When BN (space group P-62c) is calculated with r2SCAN+D4, the barrier height for layer gliding is 0.03 meV Å⁻² and the interlayer slip barrier (harder-to-shear interface if there are two) is 0.03 meV Å⁻².